DFT results

orthorhombic CoNiZnGa5 (Pmn21) was studied in r²SCAN+rVV10, where its conventional cell volume equals 240.5 Å³ and its number of formula units Z equals 2.
orthorhombic Fe2InB2 (Cmmm) was studied in PET-OMat-S (machine-learned potential), where its volume of the unit cell equals 105.2 Å³ and its number of atoms in the cell equals 10.